We ran r²SCAN+rVV10 on a film of CoAl (110) on NbB (010) (CrB structure) and found that its work of interfacial separation per unit area is 4.25 J m⁻², its interfacial work of adhesion (bounded above by 2γ of the metal) is 4.25 J m⁻², its Young contact angle θ<sub>Y</sub> is 54 deg and its interfacial separation is 2.22 angstrom.
When Ga<sub>4</sub>PAs<sub>3</sub> (I-42m, #121) is calculated with r2SCAN, the cell volume per atom is 22.1 Å³/atom.
We ran r²SCAN+rVV10 on AgScSe<sub>2</sub> (10-12) (P-3m1) covered by BaO (100) (Fm-3m) and found that its interface separation energy is 0.88 J m⁻², its shortest nearest-neighbor distance across the interface is 1.88 angstrom and its interface dipole potential is -2.38 eV.
When Zn<sub>2</sub>GeF<sub>8</sub> (C2/m, #12) (at 300 K) is calculated with r2SCAN, the lattice contribution to the thermal conductivity along a within one grain of size 100 nm is 2.2 W/(m K), the lattice contribution to the thermal conductivity along b within one grain of size 100 nm is 3.2 W/(m K) and the lattice thermal conductivity κ<sub>L</sub> of an individual 100 nm crystallite along the c axis is 2.4 W/(m K).
We ran r2SCAN on YCoSi<sub>2</sub> (P2<sub>1</sub>/m, #11) and found that its modulus of rigidity (G) is 75 GPa and its E is 189 GPa.
When lithium strontium orthosilicate (P3<sub>1</sub>21, #152) is calculated with r2SCAN, the net magnetic moment μ is 0.00 μB per atom.
We ran r²SCAN+U on BeVF4 (Cmcm) and found that its formation energy is -3.22 eV/atom.
We ran HISS+SOC on BaCa2Ag (P4/mmm) and found that its near-Fermi-level density of states (DOS, window half-width ≈ 0.2 eV) is 0.867 states/eV per atom and its Fermi velocity averaged over the Fermi surface is 3.449 10⁵ m/s.
We ran HSE06 on the (010) face of Cu<sub>2</sub>HgSiSeS<sub>3</sub> (Cm, #8) (Cu termination above S, from the bulk band edges) and found that its surface ionization potential (IP) is 6.15 eV.
When the (010) face of Ca<sub>2</sub>CdSb<sub>2</sub> (Pnma, #62) (9.2 Å film) is calculated with HSE06, the mean nearest-neighbor separation is 2.932 angstrom, the z<sub>max</sub> − z<sub>min</sub> of the slab's atomic positions is 7.517 angstrom and the shortest nearest-neighbor distance is 2.785 angstrom.
When Ti<sub>2</sub>PdCoZn<sub>2</sub>In<sub>2</sub> (P-4m2, #115) is calculated with PET-OMat-S (machine-learned potential), the formation energy is -0.24 eV/atom.
When KNaSe<sub>3</sub> (Cmc2<sub>1</sub>, #36) is calculated with r²SCAN+rVV10, the a-axis electron effective mass is 0.26 mₑ and the electron effective mass m<sub>e</sub>* along the c direction is 0.74 mₑ.
When Cr(110) on NaTaO3(010) (orthorhombic perovskite structure) is calculated with r²SCAN+rVV10, the interfacial separation is 1.44 angstrom.
When Hf<sub>4</sub>CrZn<sub>3</sub> (P4/mmm, #123) is calculated with r2SCAN, the bulk modulus K is 125 GPa.
When La<sub>3</sub>Ag<sub>11</sub> (Immm, #71) is calculated with r2SCAN, the La 5d partial density of states at the Fermi level per eV per La atom is 1.19, the La 4f partial density of states at the Fermi level per eV per La atom is 0.14 and the Ag 4d partial density of states at the Fermi level per eV per Ag atom is 0.041.
When MgMnTi<sub>2</sub>O<sub>6</sub> (R3, #146) (u: 2.0, j: 0.76, double counting: following, bands: pbesol, kelvin: 600) is calculated with PBEsol+DMFT at 600 K with U = 2 eV and J = 0.76 eV, the relative DMFT spectral weight of the magnetic ions at the poorer gap edge (taken as 0 for no gap or a gap set by a wide band) is 9 %.
When MgHf<sub>2</sub>Sn (P4/mmm, #123) is calculated with r2SCAN, the theoretical bandgap is 0.00 eV.
When Li<sub>2</sub>MgZrTe<sub>4</sub> (P2/m, #10) is calculated with r²SCAN+rVV10, the convex hull distance ΔE<sub>hull</sub> is 35 meV/atom, the cohesive energy is 3.69 eV/atom, the calculated density is 5.15 g/cm³ and the formation energy per atom including spin-orbit coupling is -1.053 eV/atom.
We ran r²SCAN+rVV10 on Ba<sub>2</sub>PI (R-3m, #166) and found that its cell volume per atom is 39.9 Å³/atom.
We ran r2SCAN on FeNb<sub>2</sub>O<sub>3</sub> (P4/mmm, #123) and found that its theoretical bandgap is 0.00 eV.
We ran r2SCAN on Cu5P (Cmmm) and found that its elastic constant C<sub>11</sub> is 212 GPa, its elastic constant C<sub>12</sub> is 132 GPa, its elastic constant C<sub>13</sub> is 126 GPa, its elastic constant C<sub>22</sub> is 197 GPa, its elastic constant C<sub>23</sub> is 129 GPa and its elastic constant C<sub>33</sub> is 209 GPa.
We ran r2SCAN on Y<sub>3</sub>GaSe<sub>2</sub> (Immm, #71) (+1% biaxial strain in the (001) plane) and found that its cell volume per atom is 25.0 Å³/atom.
We ran r2SCAN on TiCu<sub>5</sub>Zn<sub>2</sub> (I4/mmm, #139) and found that its wavelength of the reflectance dip is 660 nm and its R at the reflectance dip is 51 %.
When Ba<sub>3</sub>GaN<sub>3</sub> (P6<sub>3</sub>/m, #176) (at 300 K) is calculated with r2SCAN, the median phonon mean free path for heat conduction is 22 nm, the median heat-carrier speed is 1.9 km s⁻¹ and the median τ<sub>ph</sub> (heat carriers) is 13 ps.